Calculated properties

MoO2F2 (space group Cmcm), evaluated at temperature T = 600 K by r2SCAN+rVV10 => frequency below which heat is carried (50%) 118 cm-1, frequency below which heat is carried (90%) 912 cm-1
LaCu2HgSi (space group I4mm), on the lattice of LaZn2HgSi by HSE06 hybrid DFT => calculated band gap 0.00 eV